First-principles data

Calculations on LaPt3Ge (P4mm) with PBEsol yield a formation energy of -0.93 eV/atom.

With r²SCAN, we obtain for ZrTi2Si (Cmcm) a formation energy of -0.61 eV/atom.